DFT results

HSE06 gives Au$_{2}$SiS$_{3}$ [Cmc2$_{1}$] a calculated VBM–CBM gap of 1.9 eV.
HSE06 gives CoAuSnSe$_{3}$ [Cmcm] a calculated VBM–CBM gap of 0.0 eV.
r²SCAN gives Ca$_{2}$RhNbO$_{6}$ [P2$_{1}$/c] a calculated VBM–CBM gap of 1.4 eV.
HSE06 gives Li$_{5}$Ni$_{7}$O$_{12}$ [C2] a calculated VBM–CBM gap of 1.8 eV.
HSE06 predicts that Mg$_{14}$MnVO$_{16}$ [P4/mmm] has a calculated VBM–CBM gap of 3.1 eV.
HSE06 predicts that LaBiO$_{2}$Br$_{2}$ [P4mm] has a calculated VBM–CBM gap of 3.0 eV.
HSE06 gives CaSn2O3 [Pnma] a calculated VBM–CBM gap of 1.6 eV.
HSE06 gives RbLiReCl$_{6}$ [P$\bar{3}$1c] a calculated VBM–CBM gap of 3.1 eV.
HSE06 gives SrEu(OH)$_{2}$I$_{2}$ [Cm] a calculated VBM–CBM gap of 2.7 eV.
r²SCAN gives Zr2Mn17 [Cm] a calculated VBM–CBM gap of 0.0 eV.
r²SCAN gives RaZnH$_{4}$ [Pnma] a calculated VBM–CBM gap of 3.6 eV.
HSE06 gives SrV2O5 [Pmmn] a calculated VBM–CBM gap of 3.3 eV.
HSE06 gives a random solid solution of Zr$_{0.938}$Ni$_{0.062}$O$_{2}$ [P2$_{1}$/c] a calculated VBM–CBM gap of 2.5 eV.
HSE06 gives LiSmO$_{2}$ [P2$_{1}$/c] (remark: 4f levels left out) a calculated VBM–CBM gap of 5.2 eV.
r²SCAN+U gives Mn2FeCr3O8 [R-3m] a calculated VBM–CBM gap of 2.1 eV.
HSE06 predicts that strontium metaborate [P2$_{1}$/c] has a calculated VBM–CBM gap of 8.1 eV.